Simulation summary

Cs2TlFeF6 (Fm-3m, No. 225) by LDA (remark: other calculations of this phase find no net moment) => total spin moment per formula unit 4.99 μB
TiVS4 (P-3m1) by r²SCAN+D3(BJ)-ATM (remark: another spin order may be lower) => total magnetic moment 1.01 μB/formula unit
CrHfN2 (I41/amd, No. 141) by GGA-PBEsol => magnetic moment 2.56 μB/formula unit
MnRhAs (P63mc, No. 186) by r²SCAN (remark: another spin order may be lower) => total spin moment 3.62 μB/formula unit
C18H28CoN14O2S2 (P-1) by r²SCAN+rVV10 => net magnetic moment 3.00 μB/formula unit
Mn3Ti5O12 (P1, No. 1) by r²SCAN+U (remark: the magnetic order is undecided) => net moment 3.0 μB per formula unit
Na12BeTe3F8 (I-43m, No. 217) by r²SCAN => total magnetic moment per formula unit 0.00 μB
Ir4Co (I4/m, No. 87) by SCAN+rVV10 (remark: other calculations of this phase find no net moment) => total spin moment per formula unit 2.22 μB
NdHO (F-43m, No. 216) by r²SCAN+rVV10 (remark: 4f moments left out) => net magnetic moment 0.00 μB per formula unit
beta-MnB by GGA-PBE => magnetic moment per formula unit 1.78 μB
BeMn2O4 (Pnma) by r²SCAN+U => magnetic moment 4.00 μB per formula unit
EuNiGa3 (Pm-3m, No. 221) by PBE+U (remark: another spin order may be lower) => total spin moment 2.38 μB per formula unit